DFT results

DFT (r2SCAN) run on Sr4BiAs (space group Cmcm) finished: unit cell volume (Z = 4) = 873.4 Å³, volume per atom = 36.39 Å³
optB88-vdW run on trigonal TiS2 (space group P-3m1, trigonal) finished: volume of the unit cell (Z = 1) = 57.57 Å³
r2SCAN+rVV10 run on cubic LiCdSb (space group F-43m, cubic) finished: volume of the unit cell (Z = 4) = 287.4 Å³, volume per atom = 23.95 Å³
DFT (r2SCAN) run on tetragonal LiRuGe (space group P4/nmm, tetragonal) finished: unit-cell volume (Z = 2) = 99.12 Å³
RPBE+U run on tetragonal CaTiO3 (space group P4mm, tetragonal) (remark: doubtful: it relaxed to a cell whose proportions differ from the given one's by over 8%) finished: unit cell volume (Z = 1) = 68.53 Å³, volume per atom = 13.71 Å³
DFT (PBE) run on tetragonal LaNiGeH (space group I4_1md, tetragonal) finished: volume of the conventional unit cell = 258.6 Å³, number of formula units Z = 4
DFT (r2SCAN) run on eta-Ta2N3 finished: unit cell volume = 199.0 Å³, number of formula units Z = 4, volume per atom = 9.950 Å³
r2SCAN+rVV10 run on rhombohedral Na2TcCl6 (space group R-3, rhombohedral) finished: unit cell volume (hexagonal axes) = 645.0 Å³, number of atoms in the cell = 27
DFT (r2SCAN) run on SiC (space group Cm) finished: unit-cell volume = 176.6 Å³, number of atoms in the cell = 16, volume per atom = 11.04 Å³
DFT (r2SCAN) run on tetragonal Nb38WO40 (space group P4, tetragonal) finished: unit cell volume (79 atoms) = 978.0 Å³
DFT (r2SCAN) run on cubic Mn3GaC (space group Pm-3m, cubic) finished: unit-cell volume (Z = 1) = 62.95 Å³
r2SCAN+rVV10 run on RbCoI3 (space group Pm-3m) finished: cell volume = 174.2 Å³, number of formula units Z = 1, volume per atom = 34.84 Å³
DFT (PBEsol) run on rhombohedral PbMgSSe (space group R3m, rhombohedral) finished: unit-cell volume (hexagonal axes) = 1098 Å³, number of atoms in the cell = 48
hybrid DFT (HSE06) run on TiIrPtNi (space group Pmmm) finished: unit cell volume = 53.99 Å³, number of atoms in the cell = 4
DFT-LDA run on CsLaS2 (space group R-3m) finished: conventional cell volume (hexagonal axes) = 366.7 Å³, number of formula units Z = 3, volume per atom = 30.56 Å³
DFT-LDA run on cubic AgCu2Ni (space group F-43m, cubic) finished: conventional cell volume = 194.9 Å³, number of atoms in the cell = 16
r2SCAN+U+rVV10 run on monoclinic Mn4AsCl5 (space group C2/m, monoclinic) finished: volume of the conventional unit cell = 434.8 Å³, number of atoms in the cell = 20
DFT (PBEsol) run on InBP2 (space group P-4m2) finished: volume of the conventional unit cell (8 atoms) = 140.2 Å³
DFT (PBEsol) run on trigonal Zr3Mo3C2N4 (space group P-3m1, trigonal) finished: cell volume V = 136.3 Å³, number of atoms in the cell = 12
r2SCAN+rVV10 run on monoclinic Rh3Pb2S2 (space group C2/m, monoclinic) finished: cell volume V = 546.6 Å³, number of formula units Z = 4
DFT (PBEsol) run on rhombohedral MgCN2 (space group R-3m, rhombohedral) finished: volume of the unit cell (hexagonal axes) = 130.3 Å³, number of atoms in the cell = 12
r2SCAN+rVV10 run on triclinic C7H15NO10Zn (space group P-1, triclinic) finished: conventional cell volume = 567.1 Å³, number of formula units Z = 2
DFT (r2SCAN) run on rhombohedral Pd8Ge2As (space group R-3c, rhombohedral) finished: cell volume (hexagonal axes, 132 atoms) = 1983 Å³
PET-OMat-S (machine-learned potential) run on orthorhombic MoRhCu (space group Imm2, orthorhombic) finished: unit-cell volume (6 atoms) = 82.99 Å³, volume per atom = 13.83 Å³
DFT (r2SCAN) run on ScTi2ZnAl6 (space group Cmmm) finished: unit cell volume = 322.0 Å³, number of atoms in the cell = 20
DFT (r2SCAN) run on tetragonal NbPd12Cu3 (space group P4/mmm, tetragonal) finished: unit cell volume = 231.2 Å³, number of atoms in the cell = 16, volume per atom = 14.45 Å³
DFT (r2SCAN) run on rhombohedral Sr3LaNi8 (space group R3m, rhombohedral) finished: volume of the unit cell (hexagonal axes) = 594.0 Å³, number of atoms in the cell = 36
rev-vdW-DF2 run on C15 ZrZn2 finished: cell volume V = 391.4 Å³, number of atoms in the cell = 24
MACE-MPA-0 (machine-learned potential) run on trigonal Pb3S2Se (space group P-3m1, trigonal) finished: cell volume (Z = 1) = 169.5 Å³
DFT (r2SCAN) run on zinc-blende GeSi finished: unit cell volume = 170.6 Å³, number of formula units Z = 4
rev-vdW-DF2 run on BiTeCl (space group P63mc) finished: volume of the conventional unit cell (Z = 2) = 198.0 Å³
hybrid DFT (HSE06) run on tetragonal SiGeS4 (space group I-4, tetragonal) finished: conventional cell volume (12 atoms) = 281.3 Å³